Computed values

- YZnAsO (space group P4/nmm): r2SCAN+rVV10 LTC in the direction of easiest heat flow at 300 K from the phonon Boltzmann equation at the r2SCAN level 7.03 W/(m·K)
- Pa3Cs4Ge4O17 (space group C2/m): r²SCAN V/N 19.4 Å^3/atom
- niobium subcarbide (space group P-3m1), Si_C, 1 in 9: BEEF-vdW density of states within about 0.4 eV of the Fermi energy 0.549 states/eV per atom
- MgTiIrAl (space group F-43m), (110) surface, 4.4 Å film: r²SCAN nearest-neighbor distance averaged over all atoms 2.544 Å, film thickness measured between the outermost atomic centers 3.317 Å, shortest interatomic distance 2.448 Å
- AlInS3 (space group Cmc21), at 300 K: r2SCAN+rVV10 lattice component of thermal conductivity (κ_l) 3.4 W/(m·K), lattice thermal conductivity κ_l in the absence of isotopic disorder 3.4 W/(m·K), κ_L at 100 nm grain size 2.4 W/(m·K), phonon thermal diffusivity 1.9 mm²/s, isochoric heat capacity per unit volume 1.76 MJ/(m³ K), mode-heat-capacity-weighted average anharmonic linewidth as a percentage of frequency 3.1
- Bi3AcS6 (space group P21/m): r2SCAN+rVV10 calculated band-gap energy 1.65 eV
- calcium monofluoride (space group P4/nmm): r2SCAN+rVV10 Ca-site V_zz -1.69 ×10²¹ V/m², EFG asymmetry parameter η at the Ca site 0.00, magnitude of the Ca quadrupole coupling constant 1.67 MHz, maximum calcium nuclear quadrupole resonance (NQR) frequency 0.358 MHz, F-site V_zz 0.74 ×10²¹ V/m², EFG asymmetry parameter η at the F site 0.00
- BiAl2Se (space group R-3m): PET-MAD-S 1.6 (machine-learned potential) ΔE_f -0.11 eV per atom
- Bi4AgPd15 (space group P4/mmm): r²SCAN DOS at E_F with SOC 0.35 per eV per atom
- Na2CrO4·4H2O (space group P21/c), (001) surface, ending in half a plane of Na over H, O, O, H, NaOH, O2H2, OH, H, H, 2 O, Cr, Cr, 2 O, H, H, OH, O2H2, NaOH, H, O, O, H, 2 Na and H: r²SCAN mean tensile surface stress (τ_11 + τ_22)/2 0.3 N/m
- Sn2SrRb2S4 (space group C2/m): r²SCAN V/N 30.6 Å^3/atom
- BiMgRuO6 (space group P-31c), at 300 K: r²SCAN lattice component of thermal conductivity (κ_l) 4.7 W/(m·K), lattice thermal conductivity κ_l in the absence of isotopic disorder 4.7 W/(m·K), κ_L at 100 nm grain size 3.2 W/(m·K), phonon thermal diffusivity 1.8 mm²/s, isochoric heat capacity per unit volume 2.67 MJ/(m³ K), mode-heat-capacity-weighted average anharmonic linewidth as a percentage of frequency 2.4
- WPtGe (space group P4/nmm): SCAN+rVV10 density of states within about 0.2 eV of the Fermi energy 0.638 states/eV per atom
- ZrHf3S8 (space group P2/m): DFT-LDA (remark: doubtful: it includes the strain energy of another functional's geometry) ΔE relative to the R-3m configuration -0.049 meV per atom
- a-Fe0.65P0.18Sc0.11C0.06: r²SCAN (remark: a learned potential made the glass) ρ 6.205 g/cm3, formation energy per atom (E_form) -0.186 eV per atom
- AgLa4Mg3 (space group P4/mmm): v2-sregTM density of states within about 0.2 eV of the Fermi energy 1.068 states/eV per atom